Computed values

Rb3Ag2MgBr9 (P-3m1) was studied in r²SCAN+rVV10, where its density of electronic states at ε_F equals 0.20 per eV per atom.